Computed values

r2SCAN predicts that KNaZnAs2O7 (P21/c) has a modulus of rigidity (G) of 17 GPa and an E-modulus of 44 GPa.

r2SCAN gives CuAgGa (P4/nmm, #129) a Cu 3d PDOS per atom integrated over occupied states of 9.7, a copper 3d band centre (filled states only, Fermi level at zero) of -3.60 eV, an Ag 4d PDOS per atom integrated over occupied states of 9.8, a silver 4d band centre (filled states only, Fermi level at zero) of -5.20 eV, a Ga 4s PDOS per atom integrated over occupied states of 1.3 and a gallium 4s band centre (filled states only, Fermi level at zero) of -6.88 eV.